DFT results

With DFT-r2SCAN, we obtain for Ti2CuAl in I4/mmm a unit-cell volume of 119.9 Å³ and a number of atoms in the cell of 8.

With DFT-PBEsol, we obtain for ScRh3 in Pm-3m a unit-cell volume of 58.00 Å³ and a number of formula units Z of 1.

Calculations on VGe₂Bi in R3m with rev-vdW-DF2 yield a unit-cell volume (hexagonal axes) of 259.5 Å³, a number of formula units Z of 3 and a volume per atom of 21.63 Å³.

With DFT-PBE, we obtain for NiIrSi₄ in P4/mmm a unit-cell volume (6 atoms) of 87.21 Å³.

Calculations on Na2HfSe3 in C2/m with r2SCAN+D3 yield a unit-cell volume (Z = 4) of 554.2 Å³.

Calculations on HfSi₃C₄ in R3m with DFT-PBEsol yield a unit-cell volume (hexagonal axes, 24 atoms) of 278.2 Å³.

Calculations on V₂Se₃SH₂ in Cm with r2SCAN+D3(BJ) yield a unit-cell volume (Z = 4) of 463.6 Å³ and a volume per atom of 14.49 Å³.

With DFT-PBEsol, we obtain for ordered Cd₀.₇₅Hg₀.₂₅Se₀.₇₅Te₀.₂₅ in P3m1 a unit-cell volume (8 atoms) of 237.7 Å³ and a volume per atom of 29.71 Å³.

With r2SCAN+rVV10, we obtain for Sb2S3 in R-3m a unit-cell volume (hexagonal axes, Z = 3) of 365.4 Å³ and a volume per atom of 24.36 Å³.

With DFT-r2SCAN, we obtain for Pt₇Fe₃ in C2/m a unit-cell volume (40 atoms) of 583.2 Å³.

With PET-OMat-S (machine-learned potential), we obtain for Ni₈Gd₂SiGe in Immm a unit-cell volume of 335.2 Å³ and a number of formula units Z of 2.

With PBE0, we obtain for Ga₆Ca₂O₁₁ in Pnnm a unit-cell volume of 936.3 Å³ and a number of atoms in the cell of 76.

Calculations on AlTl₂F₅ in Cmcm with DFT-r2SCAN yield a unit-cell volume of 581.4 Å³ and a number of formula units Z of 4.

Calculations on CsAlSbBr7 in Cm with DFT-r2SCAN yield a unit-cell volume of 767.0 Å³ and a number of formula units Z of 2.

Calculations on GaYN₂ in R-3m with optB88-vdW yield a unit-cell volume (hexagonal axes, Z = 3) of 145.8 Å³ and a volume per atom of 12.15 Å³.

With r2SCAN+rVV10, we obtain for AlCd₂RbTe₄ in I-42m a unit-cell volume of 549.8 Å³ and a number of formula units Z of 2.